DFT results

monoclinic Pb₂AgCl₅ (C2/c) by r2SCAN+rVV10 -> electron mass (at 5° from a) 0.56 m_e, electron mass (at 5° from the normal to the ab plane) 1.4 m_e, electron mass (along b) 2.7 m_e